{"formula": "Rb3FeS3", "sg": "P21/c", "case": "300 K", "xc": "r2SCAN+rVV10", "size of cubic forces relative to harmonic forces in per cent for classical thermal motion": 24, "% of heat-carrying phonon scattering from 4ph processes": 21, "percentage contribution of tunneling to thermal conductivity": 48}
{"formula": "Fr2Ti2O5", "sg": "C2/m", "case": "600 K", "xc": "r2SCAN+U", "size of cubic forces relative to harmonic forces in per cent for classical thermal motion": 22, "% of heat-carrying phonon scattering from 4ph processes": 23, "percentage contribution of tunneling to thermal conductivity": 23}
{"formula": "Mn2SnS4", "sg": "Cmmm", "case": "300 K", "xc": "DFT-r2SCAN", "size of cubic forces relative to harmonic forces in per cent for classical thermal motion": 20, "% of heat-carrying phonon scattering from 4ph processes": 8, "percentage contribution of tunneling to thermal conductivity": 9}
{"formula": "manganese selenate", "sg": "Pnma", "case": "300 K", "xc": "r2SCAN+U", "size of cubic forces relative to harmonic forces in per cent for classical thermal motion": 16, "% of heat-carrying phonon scattering from 4ph processes": 14, "percentage contribution of tunneling to thermal conductivity": 24}